DFT results

With r2SCAN meta-GGA, we obtain for AgSrTeCl (space group P4/nmm) a cell volume of 215.9 Å³, a number of formula units Z of 2 and a volume per atom of 26.98 Å³. With MS-PBEl, we obtain for ZnSrBaO2Br2 (space group Cm) a cell volume of 347.2 Å³ and a number of atoms in the cell of 14. With HSE06 hybrid DFT, we obtain for CuAu (space group R-3m) a cell volume (hexagonal axes) of 90.85 Å³ and a number of atoms in the cell of 6. Calculations on Na2ZnSe2 (space group Ibam) with DFT-LDA yield a cell volume of 443.4 Å³ and a number of atoms in the cell of 20. Calculations on URuSb2 (space group P4/nmm) with HSE06 hybrid DFT (remark: doubtful) yield a cell volume (8 atoms) of 178.9 Å³ and a volume per atom of 22.36 Å³. With SevenNet-0 (machine-learned potential), we obtain for HgCd4Mg3Se8 (space group Pm) a cell volume of 462.9 Å³, a number of atoms in the cell of 16 and a volume per atom of 28.93 Å³. Calculations on BeRh6HfSc (space group F-43m) with r2SCAN meta-GGA yield a cell volume of 516.2 Å³ and a number of formula units Z of 4. Calculations on NaBa2ReO6 (space group Fm-3m) with r2SCAN meta-GGA yield a cell volume (40 atoms) of 570.8 Å³. Calculations on ZrWAg (space group P4/nmm) with MS2 (remark: doubtful: it relaxed to a cell whose proportions differ from the given one's by over 8%) yield a cell volume (6 atoms) of 109.6 Å³. Calculations on RuNbSb half-Heusler with optB88-vdW yield a cell volume of 240.4 Å³ and a number of atoms in the cell of 12. Calculations on half-Heusler PdYSb (space group F-43m) with r2SCAN meta-GGA yield a cell volume (12 atoms) of 284.3 Å³. With MACE-MPA-0 (machine-learned potential), we obtain for AgTiCo2 (space group Pmm2) a cell volume of 56.35 Å³ and a number of formula units Z of 1. With r2SCAN meta-GGA, we obtain for Ca2RhAgN (space group P4/mmm) a cell volume (5 atoms) of 95.69 Å³. With r2SCAN meta-GGA, we obtain for RuGe2 (space group I4/mcm) a cell volume of 186.1 Å³, a number of formula units Z of 4 and a volume per atom of 15.51 Å³. Calculations on SnIrSb (space group F-43m) with r2SCAN meta-GGA yield a cell volume of 262.3 Å³ and a number of atoms in the cell of 12. Calculations on CrB2 (space group P6_3/mmc) with DFT (PBEsol) yield a cell volume of 91.98 Å³, a number of atoms in the cell of 12 and a volume per atom of 7.665 Å³. Calculations on Ir2BiAsS2 (space group P21) with PET-OMat-S (machine-learned potential) yield a cell volume (Z = 2) of 221.3 Å³. Calculations on NaLi2YAs2 (space group P-3m1) with r2SCAN0 yield a cell volume of 112.2 Å³ and a number of atoms in the cell of 6. With SevenNet-0 (machine-learned potential), we obtain for WBaO3 (space group Pm-3m) a cell volume (Z = 1) of 72.43 Å³. Calculations on AlCu2Ag (space group P-3m1) with PET-MAD-S 1.6 (machine-learned potential) yield a cell volume of 55.80 Å³ and a number of atoms in the cell of 4. With SevenNet-0 (machine-learned potential), we obtain for NpSb (space group Fm-3m) a cell volume of 240.4 Å³, a number of formula units Z of 4 and a volume per atom of 30.05 Å³. With SevenNet-0 (machine-learned potential), we obtain for CdMgAlGa3O8 (space group R3m) a cell volume (hexagonal axes) of 466.7 Å³ and a number of atoms in the cell of 42. Calculations on TlV2 (space group I4/mmm) with optB88-vdW yield a cell volume of 99.43 Å³ and a number of formula units Z of 2. With DFT (PBEsol), we obtain for Ta3CN2 (space group Cm) a cell volume (12 atoms) of 129.8 Å³. With r2SCAN+rVV10, we obtain for Cu8H (space group P-3m1) a cell volume of 92.97 Å³, a number of formula units Z of 1 and a volume per atom of 10.33 Å³. Calculations on MoCoSrN3 (space group C2/m) with r2SCAN meta-GGA yield a cell volume of 354.5 Å³ and a number of formula units Z of 4. Calculations on ScFrO2 (space group I-42d) with AM05 yield a cell volume of 341.2 Å³ and a number of formula units Z of 4. Calculations on Ca6SeTe5 (space group C2/m) with DFT (PBEsol) yield a cell volume (Z = 2) of 723.4 Å³. With HSE06+D3, we obtain for AgI (space group F-43m) a cell volume of 270.6 Å³ and a number of formula units Z of 4. Calculations on ZrTiPd (space group P4/mmm) with DFT (PBEsol) yield a cell volume of 105.1 Å³, a number of formula units Z of 2 and a volume per atom of 17.51 Å³. Calculations on EuNaCs2Br6 (space group Fm-3m) with r2SCAN+rVV10 yield a cell volume of 1445 Å³ and a number of atoms in the cell of 40. Calculations on TaRhTe2 (space group P2/c) with r2SCAN meta-GGA yield a cell volume of 408.8 Å³ and a number of formula units Z of 4.